Computed values

1. tetragonal MgZnO2 (space group I4_1/amd, no. 141): DFT-PBEsol lowest optical phonon at the zone centre (negative if imaginary) 158.2 cm⁻¹, mean linear thermal expansion coefficient at 300 K 12.19 10⁻⁶/K, mean Grüneisen parameter at 300 K 1.815, heat capacity at constant pressure at 300 K 82.16 J/(mol K), entropy at 298.15 K 75.20 J/(mol K)
2. monoclinic MgPbSn2Te4 (space group P2/m, no. 10): PET-OMAD-S (machine-learned potential) lowest optical phonon at the zone centre (negative if imaginary) 29.75 cm⁻¹, mean linear thermal expansion coefficient at 300 K 18.73 10⁻⁶/K, mean Grüneisen parameter at 300 K 1.769, heat capacity at constant pressure at 300 K 202.08 J/(mol K), entropy at 298.15 K 392.56 J/(mol K)
3. monoclinic WP2 (space group C2/m, no. 12): PET-OMAD-S (machine-learned potential) lowest optical phonon at the zone centre (negative if imaginary) 137.4 cm⁻¹, mean linear thermal expansion coefficient at 300 K 4.707 10⁻⁶/K, mean Grüneisen parameter at 300 K 1.054, heat capacity at constant pressure at 300 K 64.62 J/(mol K), entropy at 298.15 K 68.49 J/(mol K)
4. CuSn2 (space group Fm-3m): DFT-PBEsol lowest optical phonon at the zone centre (negative if imaginary) 117.5 cm⁻¹, mean linear thermal expansion coefficient at 300 K 17.25 10⁻⁶/K, mean Grüneisen parameter at 300 K 2.046, heat capacity at constant pressure at 300 K 76.26 J/(mol K), entropy at 298.15 K 133.74 J/(mol K)
5. tetragonal BeS (space group P4_2/mnm, no. 136): PET-OMAD-S (machine-learned potential) lowest optical phonon at the zone centre (negative if imaginary) 70.39 cm⁻¹, mean linear thermal expansion coefficient at 300 K 6.765 10⁻⁶/K, mean Grüneisen parameter at 300 K 0.830, heat capacity at constant pressure at 300 K 36.86 J/(mol K), entropy at 298.15 K 32.14 J/(mol K); vs expt.: BeS (F-43m): heat capacity = 34 J/(mol K) (298 K), standard entropy = 8.4 cal/(mol K) (298 K)
6. tetragonal HfGeO4 (space group I4_1/amd, no. 141): PET-OMAD-S (machine-learned potential) lowest optical phonon at the zone centre (negative if imaginary) 118.2 cm⁻¹, mean linear thermal expansion coefficient at 300 K 2.888 10⁻⁶/K, mean Grüneisen parameter at 300 K 0.678, heat capacity at constant pressure at 300 K 110.64 J/(mol K), entropy at 298.15 K 110.88 J/(mol K)
7. AgAlO2 (space group P63/mmc): PET-OMAD-S (machine-learned potential) lowest optical phonon at the zone centre (negative if imaginary) 53.38 cm⁻¹, mean linear thermal expansion coefficient at 300 K 7.613 10⁻⁶/K, thermal expansion coefficient across the c axis at 300 K 9.617 10⁻⁶/K, thermal expansion coefficient along the c axis at 300 K 3.604 10⁻⁶/K, mean Grüneisen parameter at 300 K 1.322, heat capacity at constant pressure at 300 K 74.72 J/(mol K)
8. hexagonal VS (space group P-6m2, no. 187): DFT-PBEsol lowest optical phonon at the zone centre (negative if imaginary) 407.3 cm⁻¹, mean linear thermal expansion coefficient at 300 K 7.998 10⁻⁶/K, thermal expansion coefficient across the c axis at 300 K 7.822 10⁻⁶/K, thermal expansion coefficient along the c axis at 300 K 8.350 10⁻⁶/K, mean Grüneisen parameter at 300 K 1.607, heat capacity at constant pressure at 300 K 42.98 J/(mol K)
9. Ti4CN3 (space group Cmmm): DFT-PBEsol lowest optical phonon at the zone centre (negative if imaginary) 187.6 cm⁻¹, mean linear thermal expansion coefficient at 300 K 6.293 10⁻⁶/K, mean Grüneisen parameter at 300 K 1.752, heat capacity at constant pressure at 300 K 144.96 J/(mol K), entropy at 298.15 K 109.04 J/(mol K)
10. Ba3Se2Te (space group P-3m1): DFT-PBEsol lowest optical phonon at the zone centre (negative if imaginary) 58.80 cm⁻¹, mean electronic relative permittivity 5.822, mean linear thermal expansion coefficient at 300 K 13.97 10⁻⁶/K, mean Grüneisen parameter at 300 K 1.430, heat capacity at constant pressure at 300 K 149.82 J/(mol K), entropy at 298.15 K 283.98 J/(mol K)
11. ZrGe (space group Cmcm): PET-OMAD-S (machine-learned potential) lowest optical phonon at the zone centre (negative if imaginary) 103.6 cm⁻¹, mean linear thermal expansion coefficient at 300 K 10.42 10⁻⁶/K, mean Grüneisen parameter at 300 K 1.804, heat capacity at constant pressure at 300 K 47.68 J/(mol K), entropy at 298.15 K 63.38 J/(mol K)
12. D022 NbAl3: DFT-PBEsol lowest optical phonon at the zone centre (negative if imaginary) 173.6 cm⁻¹, mean linear thermal expansion coefficient at 300 K 8.753 10⁻⁶/K, thermal expansion coefficient across the c axis at 300 K 8.187 10⁻⁶/K, thermal expansion coefficient along the c axis at 300 K 9.886 10⁻⁶/K, mean Grüneisen parameter at 300 K 1.513, heat capacity at constant pressure at 300 K 88.48 J/(mol K)
13. Be5Hf (space group P6/mmm): PET-OMAD-S (machine-learned potential) lowest optical phonon at the zone centre (negative if imaginary) 242.9 cm⁻¹, mean linear thermal expansion coefficient at 300 K 8.450 10⁻⁶/K, mean Grüneisen parameter at 300 K 1.051, heat capacity at constant pressure at 300 K 104.10 J/(mol K), entropy at 298.15 K 86.94 J/(mol K)
14. cubic Y3ZrO (space group Pm-3m, no. 221): DFT-PBEsol lowest optical phonon at the zone centre (negative if imaginary) 127.6 cm⁻¹, mean linear thermal expansion coefficient at 300 K 10.45 10⁻⁶/K, mean Grüneisen parameter at 300 K 1.377, heat capacity at constant pressure at 300 K 122.05 J/(mol K), entropy at 298.15 K 174.15 J/(mol K)
15. rhombohedral ScInSe2 (space group R-3m, no. 166): DFT-PBEsol lowest optical phonon at the zone centre (negative if imaginary) 54.05 cm⁻¹, mean linear thermal expansion coefficient at 300 K 21.20 10⁻⁶/K, thermal expansion coefficient across the c axis at 300 K 13.22 10⁻⁶/K, thermal expansion coefficient along the c axis at 300 K 37.17 10⁻⁶/K, mean Grüneisen parameter at 300 K 1.807, heat capacity at constant pressure at 300 K 99.48 J/(mol K)
16. tetragonal Ti2MoAl (space group P4/mmm, no. 123): DFT-PBEsol lowest optical phonon at the zone centre (negative if imaginary) 176.2 cm⁻¹, mean linear thermal expansion coefficient at 300 K 7.555 10⁻⁶/K, mean Grüneisen parameter at 300 K 1.353, heat capacity at constant pressure at 300 K 93.00 J/(mol K), entropy at 298.15 K 105.56 J/(mol K)
17. cubic CaCl2 (space group Fm-3m, no. 225): PET-OMAD-S (machine-learned potential) lowest optical phonon at the zone centre (negative if imaginary) 158.0 cm⁻¹, mean linear thermal expansion coefficient at 300 K 27.16 10⁻⁶/K, mean Grüneisen parameter at 300 K 2.116, heat capacity at constant pressure at 300 K 75.12 J/(mol K), entropy at 298.15 K 107.43 J/(mol K); vs expt.: CaCl2 (Pnnm): linear thermal expansion coefficient = 22.3 10⁻⁶/K (300 to 463 K), standard entropy = 104.6 J/(mol K); CaCl2 (orthorhombic C35, Pnnm): heat capacity = 72.61 J/(mol K) (298 K)
18. monoclinic SnHfO3 (space group P2_1/m, no. 11): PET-OMAD-S (machine-learned potential) lowest optical phonon at the zone centre (negative if imaginary) 71.22 cm⁻¹, mean linear thermal expansion coefficient at 300 K 9.585 10⁻⁶/K, mean Grüneisen parameter at 300 K 1.043, heat capacity at constant pressure at 300 K 101.70 J/(mol K), entropy at 298.15 K 114.40 J/(mol K)
19. Nb2CrCu (space group Fm-3m): PET-OMAD-S (machine-learned potential) lowest optical phonon at the zone centre (negative if imaginary) 154.7 cm⁻¹, mean linear thermal expansion coefficient at 300 K 8.744 10⁻⁶/K, mean Grüneisen parameter at 300 K 1.745, heat capacity at constant pressure at 300 K 95.80 J/(mol K), entropy at 298.15 K 138.92 J/(mol K)
20. Ga3P2As (space group Pmn21): DFT-r2SCAN lowest optical phonon at the zone centre (negative if imaginary) 74.07 cm⁻¹, mean linear thermal expansion coefficient at 300 K 5.329 10⁻⁶/K, mean Grüneisen parameter at 300 K 0.738, heat capacity at constant pressure at 300 K 133.74 J/(mol K), entropy at 298.15 K 167.64 J/(mol K)
21. tetragonal InAl4Sb5 (space group I-4, no. 82): PET-OMAD-S (machine-learned potential) lowest optical phonon at the zone centre (negative if imaginary) 61.84 cm⁻¹, mean linear thermal expansion coefficient at 300 K 7.317 10⁻⁶/K, mean Grüneisen parameter at 300 K 0.844, heat capacity at constant pressure at 300 K 232.0 J/(mol K), entropy at 298.15 K 352.8 J/(mol K)
22. cubic WNi3 (space group Pm-3n, no. 223): DFT-r2SCAN lowest optical phonon at the zone centre (negative if imaginary) 99.32 cm⁻¹, mean linear thermal expansion coefficient at 300 K 8.967 10⁻⁶/K, mean Grüneisen parameter at 300 K 2.189, heat capacity at constant pressure at 300 K 94.64 J/(mol K), entropy at 298.15 K 125.32 J/(mol K)
23. tetragonal MoNi2Al (space group P4/mmm, no. 123): DFT-PBEsol lowest optical phonon at the zone centre (negative if imaginary) 165.6 cm⁻¹, mean linear thermal expansion coefficient at 300 K 9.765 10⁻⁶/K, mean Grüneisen parameter at 300 K 1.975, heat capacity at constant pressure at 300 K 94.40 J/(mol K), entropy at 298.15 K 111.88 J/(mol K)
24. BaPbTe2 (space group R-3m): PET-OMAD-S (machine-learned potential) lowest optical phonon at the zone centre (negative if imaginary) 48.93 cm⁻¹, mean linear thermal expansion coefficient at 300 K 24.91 10⁻⁶/K, mean Grüneisen parameter at 300 K 2.325, heat capacity at constant pressure at 300 K 103.84 J/(mol K), entropy at 298.15 K 215.12 J/(mol K)